Simulation summary

With r²SCAN, we obtain for monoclinic GaPt3Pd2 [C2/m] a (ρλ)_max (worst transport axis) of 13.6 ×10⁻¹⁶ Ω m². With r²SCAN shifted to the HSE06 gap, we obtain for hexagonal Al2Sc6Ba7O19 [P63/mmc] a photon energy hν at the 1 per micron onset of direct absorption of 4.26 eV, a calculated absorption onset energy minus bandgap of 0.44 eV, a photon energy hν at the 10 per micron onset of direct absorption of 5.53 eV, an absorption coefficient at 589 nm from direct transitions of 0.00 per μm and an ideal solar conversion efficiency of a 0.5 micron thick PV cell without phonon-assisted absorption of 0.0 %. Calculations on Cl on O's site in BiMg2O2(PO4) [Pnma] (site 8d at 0.0 0.5 0.83) with r²SCAN with HSE06 band edges yield a no. of unpaired e⁻ (charge +1) of 0.00, a no. of unpaired e⁻ (charge 0) of 1 and a no. of unpaired e⁻ (charge -1) of 0.00. Calculations on tetragonal B7NSb6 [I-4m2] with PET-OMat-S (machine-learned potential) yield a lowest zone-center optical phonon frequency (negative if imaginary) of -566.8 1/cm. With r²SCAN, we obtain for monoclinic ZrCu2Se2S [C2/m] an elastic tensor component C44 of 15.6 GPa, an elastic tensor component C55 of 21.4 GPa, an elastic tensor component C66 of 22.3 GPa, an elastic tensor component C15 of 16.9 GPa, an elastic tensor component C25 of 8.5 GPa and an elastic tensor component C35 of 7.8 GPa. Calculations on a-AlBaSiLaON (21.5 at.% Al, 10.3 at.% Ba, 7.7 at.% Si, 3.4 at.% La, 44.4 at.% O and 12.5 at.% N) with r²SCAN+rVV10 (remark: a learned potential made the glass) yield a phonon heat capacity C_v(100 K) in the harmonic approximation of 0.199 kJ/(kg K), a phonon heat capacity C_v(150 K) in the harmonic approximation of 0.292 kJ/(kg K), a phonon heat capacity C_v(200 K) in the harmonic approximation of 0.370 kJ/(kg K), a phonon heat capacity C_v(250 K) in the harmonic approximation of 0.433 kJ/(kg K), a phonon heat capacity C_v(300 K) in the harmonic approximation of 0.482 kJ/(kg K) and a phonon heat capacity C_v(400 K) in the harmonic approximation of 0.552 kJ/(kg K). With r²SCAN, we obtain for cubic Al3WSc2 (110) [P4332] a specific surface energy of 1.60 J m-2. Calculations on triclinic V6O7F5 [P1] with r²SCAN+U yield a depth of the other spin channel's band edge below the valence band maximum of 2.30 eV and an opposite-spin conduction band edge above the CBM of 1.37 eV. Calculations on rhombohedral TmPb2SbO6 [R-3] with r²SCAN yield a maximum polar-mode LO frequency ω_LO of 683 1/cm. With HSE, we obtain for rhombohedral ordered PbGe0.5Sn0.5 [R-3m] a lowest zone-center optical phonon frequency (negative if imaginary) of 22.92 1/cm. Calculations on lead on the titanium site in monoclinic Ti3PbO7 [P21/m] (2e site (0.55, 0.25, 0.9)) with r²SCAN with HSE06 band edges (remark: further charges may be stable) yield a charge-state transition level (0/−2) referenced to the VBM of 2.23 eV and a charge-state transition level (0/−2) under the CBM of 1.09 eV. Calculations on rhombohedral NbCr4Ni3O12 [R3] with r²SCAN+U yield an atomic volume of 10.0 Å^3/atom.